DFT results

## Co₁₁Ga₂₄Al (I4/mmm, No. 139), dilute Al impurity
r2SCAN meta-GGA results
remark: with the Al on Ga
impurity solution enthalpy: -0.51 eV
dopant solution energy at the solubility limit: 0.32 eV
change in supercell volume induced by a single dopant atom: -0.1 Å³
solute-vacancy binding energy: -0.12 eV